First-principles data

r2SCAN+U run on orthorhombic zinc manganese tin oxide ZnMnSnO₄ in Imma, no. 74 finished: zz component of the Zn electric-field-gradient tensor in its principal axis system = 2.24 ×10²¹ V/m², η_Q(Zn) = 0.55, magnitude of the Zn quadrupole coupling constant = 6.60 MHz, highest-frequency Zn NQR line = 1.88 MHz, zz component of the Mn electric-field-gradient tensor in its principal axis system = 3.29 ×10²¹ V/m², η_Q(Mn) = 0.33
r²SCAN run on monoclinic Sr₂NiZn₂ intermetallic in C2/m, no. 12 finished: zz component of the Ni electric-field-gradient tensor in its principal axis system = 1.81 ×10²¹ V/m², η_Q(Ni) = 0.40, magnitude of the Ni quadrupole coupling constant = 7.09 MHz, highest-frequency Ni NQR line = 3.64 MHz
r²SCAN run on monoclinic Pd₂PtAu₆ intermetallic in C2/m, no. 12 finished: zz component of the Pd electric-field-gradient tensor in its principal axis system = 1.15 ×10²¹ V/m², η_Q(Pd) = 0.25, magnitude of the Pd quadrupole coupling constant = 18.3 MHz, highest-frequency Pd NQR line = 5.42 MHz
r²SCAN run on tetragonal Mg₂TiRh₄In intermetallic in P4/mmm, no. 123 finished: zz component of the In electric-field-gradient tensor in its principal axis system = 0.96 ×10²¹ V/m², η_Q(In) = 0.00, magnitude of the In quadrupole coupling constant = 17.9 MHz, highest-frequency In NQR line = 2.99 MHz
r2SCAN+rVV10 run on monoclinic C₆H₈N₂O₄S in P2₁/m, no. 11 finished: zz component of the S electric-field-gradient tensor in its principal axis system = 18.7 ×10²¹ V/m², η_Q(S) = 0.77, magnitude of the S quadrupole coupling constant = 31.4 MHz, highest-frequency S NQR line = 17.2 MHz
r²SCAN run on tetragonal MgTi₄Ir₅ intermetallic in P4/mmm, no. 123 finished: zz component of the Mg electric-field-gradient tensor in its principal axis system = -0.10 ×10²¹ V/m², η_Q(Mg) = 0.00, magnitude of the Mg quadrupole coupling constant = 0.474 MHz, highest-frequency Mg NQR line = 0.142 MHz
r2SCAN+U run on trigonal strontium nickel iron oxide Sr₃NiFe₂O₉ in P-3m1, no. 164 finished: zz component of the Ni electric-field-gradient tensor in its principal axis system = 0.14 ×10²¹ V/m², η_Q(Ni) = 0.00, magnitude of the Ni quadrupole coupling constant = 0.560 MHz, highest-frequency Ni NQR line = 0.280 MHz, zz component of the Fe electric-field-gradient tensor in its principal axis system = 0.00 ×10²¹ V/m²
r²SCAN run on hexagonal manganese nickel arsenide MnNiAs in P-62m, no. 189 finished: zz component of the Mn electric-field-gradient tensor in its principal axis system = 1.46 ×10²¹ V/m², η_Q(Mn) = 0.86, magnitude of the Mn quadrupole coupling constant = 11.6 MHz, highest-frequency Mn NQR line = 3.15 MHz, zz component of the Ni electric-field-gradient tensor in its principal axis system = 1.42 ×10²¹ V/m², η_Q(Ni) = 0.03
r2SCAN+rVV10 run on monoclinic cesium mercury bromide CsHg₂Br₅ in P2₁/m, no. 11 finished: zz component of the Cs electric-field-gradient tensor in its principal axis system = 1.69 ×10²¹ V/m², η_Q(Cs) = 0.24, magnitude of the Cs quadrupole coupling constant = 0.140 MHz, highest-frequency Cs NQR line = 0.030 MHz
r²SCAN run on orthorhombic lanthanum rhodium platinum germanide La₂RhPt₇Ge in Amm2, no. 38 finished: zz component of the La electric-field-gradient tensor in its principal axis system = 5.91 ×10²¹ V/m², η_Q(La) = 0.20, magnitude of the La quadrupole coupling constant = 29.4 MHz, highest-frequency La NQR line = 6.28 MHz
r²SCAN run on ScHf3As4 in I4/mmm finished: zz component of the Sc electric-field-gradient tensor in its principal axis system = 0.44 ×10²¹ V/m², η_Q(Sc) = 0.00, magnitude of the Sc quadrupole coupling constant = 2.32 MHz, highest-frequency Sc NQR line = 0.496 MHz
r²SCAN run on YGaSn2 in I4/mmm finished: zz component of the Y electric-field-gradient tensor in its principal axis system = -1.37 ×10²¹ V/m², η_Q(Y) = 0.00, zz component of the Ga electric-field-gradient tensor in its principal axis system = 8.92 ×10²¹ V/m², η_Q(Ga) = 0.00, magnitude of the Ga quadrupole coupling constant = 36.9 MHz, highest-frequency Ga NQR line = 18.4 MHz
r²SCAN run on orthorhombic Mg₁₁Pd₄In₉ intermetallic in Cmmm, no. 65 finished: zz component of the Pd electric-field-gradient tensor in its principal axis system = -1.87 ×10²¹ V/m², η_Q(Pd) = 0.59, magnitude of the Pd quadrupole coupling constant = 29.9 MHz, highest-frequency Pd NQR line = 8.46 MHz
r²SCAN run on AcRuTlH6 in P3m1 finished: zz component of the Ac electric-field-gradient tensor in its principal axis system = 16.2 ×10²¹ V/m², η_Q(Ac) = 0.00, zz component of the Ru electric-field-gradient tensor in its principal axis system = -4.10 ×10²¹ V/m², η_Q(Ru) = 0.00, magnitude of the Ru quadrupole coupling constant = 45.6 MHz, highest-frequency Ru NQR line = 13.7 MHz
r²SCAN run on tetragonal uranium manganese germanide UMn₂Ge₂ in I4/mmm, no. 139 finished: zz component of the Mn electric-field-gradient tensor in its principal axis system = -1.07 ×10²¹ V/m², η_Q(Mn) = 0.11, magnitude of the Mn quadrupole coupling constant = 8.57 MHz, highest-frequency Mn NQR line = 2.56 MHz, zz component of the Ge electric-field-gradient tensor in its principal axis system = 9.78 ×10²¹ V/m², η_Q(Ge) = 0.06
r²SCAN run on monoclinic strontium manganese nitride Sr₅MnN₅ in C2/m, no. 12 finished: zz component of the Mn electric-field-gradient tensor in its principal axis system = 3.79 ×10²¹ V/m², η_Q(Mn) = 0.85, magnitude of the Mn quadrupole coupling constant = 30.3 MHz, highest-frequency Mn NQR line = 8.19 MHz
r²SCAN run on hexagonal La₂ZnAl₃ intermetallic in P6₃/mmc, no. 194 finished: zz component of the La electric-field-gradient tensor in its principal axis system = 13.7 ×10²¹ V/m², η_Q(La) = 0.00, magnitude of the La quadrupole coupling constant = 68.3 MHz, highest-frequency La NQR line = 14.6 MHz, zz component of the Zn electric-field-gradient tensor in its principal axis system = 1.31 ×10²¹ V/m², η_Q(Zn) = 0.00
r²SCAN run on Na3Sm2YS6 in C2/m finished: zz component of the Y electric-field-gradient tensor in its principal axis system = 1.14 ×10²¹ V/m², η_Q(Y) = 0.14
r²SCAN run on Ca3LaGa2 in Pmc21 finished: zz component of the La electric-field-gradient tensor in its principal axis system = 7.43 ×10²¹ V/m², η_Q(La) = 0.17, magnitude of the La quadrupole coupling constant = 37.0 MHz, highest-frequency La NQR line = 7.91 MHz
r²SCAN run on SrMoO3(HAsO4)·H2O in C2/c finished: zz component of the Sr electric-field-gradient tensor in its principal axis system = 3.41 ×10²¹ V/m², η_Q(Sr) = 0.74, magnitude of the Sr quadrupole coupling constant = 25.1 MHz, highest-frequency Sr NQR line = 4.00 MHz, zz component of the Mo electric-field-gradient tensor in its principal axis system = 10.3 ×10²¹ V/m², η_Q(Mo) = 0.71
r²SCAN run on CaLa7 in Fm-3m finished: zz component of the Ca electric-field-gradient tensor in its principal axis system = 0.00 ×10²¹ V/m²
r2SCAN+rVV10 run on La8Bi4AsTe3 in R-3m finished: zz component of the As electric-field-gradient tensor in its principal axis system = -1.17 ×10²¹ V/m², η_Q(As) = 0.00, magnitude of the As quadrupole coupling constant = 8.77 MHz, highest-frequency As NQR line = 4.39 MHz, zz component of the Te electric-field-gradient tensor in its principal axis system = -2.48 ×10²¹ V/m², η_Q(Te) = 0.29
r²SCAN run on orthorhombic Ca₂Cu₂Sn₃ intermetallic in Cmcm, no. 63 finished: zz component of the Cu electric-field-gradient tensor in its principal axis system = -1.52 ×10²¹ V/m², η_Q(Cu) = 0.46, magnitude of the Cu quadrupole coupling constant = 8.08 MHz, highest-frequency Cu NQR line = 4.18 MHz
r²SCAN run on orthorhombic BaMgPd₂In₄ intermetallic in Amm2, no. 38 finished: zz component of the Ba electric-field-gradient tensor in its principal axis system = -4.92 ×10²¹ V/m², η_Q(Ba) = 0.68, magnitude of the Ba quadrupole coupling constant = 28.1 MHz, highest-frequency Ba NQR line = 15.1 MHz, zz component of the Mg electric-field-gradient tensor in its principal axis system = -1.44 ×10²¹ V/m², η_Q(Mg) = 0.65
r²SCAN run on rhombohedral CaCN₂ in R-3m, no. 166 finished: zz component of the N electric-field-gradient tensor in its principal axis system = 1.49 ×10²¹ V/m², η_Q(N) = 0.00, magnitude of the N quadrupole coupling constant = 0.736 MHz, highest-frequency N NQR line = 0.552 MHz
r²SCAN run on hexagonal La₃CoGa₃Sn₂ intermetallic in P-62m, no. 189 finished: zz component of the La electric-field-gradient tensor in its principal axis system = 4.90 ×10²¹ V/m², η_Q(La) = 0.91, magnitude of the La quadrupole coupling constant = 24.4 MHz, highest-frequency La NQR line = 4.76 MHz, zz component of the Co electric-field-gradient tensor in its principal axis system = 5.49 ×10²¹ V/m², η_Q(Co) = 0.00
r²SCAN run on monoclinic MnCoPt₆ intermetallic in C2/m, no. 12 finished: zz component of the Mn electric-field-gradient tensor in its principal axis system = -0.33 ×10²¹ V/m², magnitude of the Mn quadrupole coupling constant = 2.61 MHz, highest-frequency Mn NQR line = 0.783 MHz, zz component of the Co electric-field-gradient tensor in its principal axis system = 5.70 ×10²¹ V/m², η_Q(Co) = 0.01
r²SCAN run on Sr2InReN4 in P-1 finished: zz component of the In electric-field-gradient tensor in its principal axis system = -16.3 ×10²¹ V/m², η_Q(In) = 0.44, magnitude of the In quadrupole coupling constant = 305 MHz, highest-frequency In NQR line = 50.0 MHz, zz component of the Re electric-field-gradient tensor in its principal axis system = 10.9 ×10²¹ V/m², η_Q(Re) = 0.61
r²SCAN run on Rb3Li2GaF9 in P-3m1 finished: zz component of the Li electric-field-gradient tensor in its principal axis system = -0.01 ×10²¹ V/m², zz component of the Ga electric-field-gradient tensor in its principal axis system = 0.01 ×10²¹ V/m²
r²SCAN run on orthorhombic strontium actinium tantalum nitride Sr₂AcTaN₄ in Pmn2₁, no. 31 finished: zz component of the Ta electric-field-gradient tensor in its principal axis system = 17.7 ×10²¹ V/m², η_Q(Ta) = 0.46, magnitude of the Ta quadrupole coupling constant = 1359 MHz, highest-frequency Ta NQR line = 285 MHz
r²SCAN run on hexagonal Zn₃AuPtIrZr₃ in P-6, no. 174 finished: zz component of the Zr electric-field-gradient tensor in its principal axis system = 5.28 ×10²¹ V/m², η_Q(Zr) = 0.33, magnitude of the Zr quadrupole coupling constant = 22.5 MHz, highest-frequency Zr NQR line = 6.61 MHz, zz component of the Zn electric-field-gradient tensor in its principal axis system = 2.93 ×10²¹ V/m², η_Q(Zn) = 0.84
r²SCAN run on hexagonal scandium gold zinc carbide Sc₄AuZnC₂ in P-6m2, no. 187 finished: zz component of the Zn electric-field-gradient tensor in its principal axis system = -4.80 ×10²¹ V/m², η_Q(Zn) = 0.00, magnitude of the Zn quadrupole coupling constant = 14.2 MHz, highest-frequency Zn NQR line = 4.25 MHz, zz component of the C electric-field-gradient tensor in its principal axis system = 0.64 ×10²¹ V/m², η_Q(C) = 0.00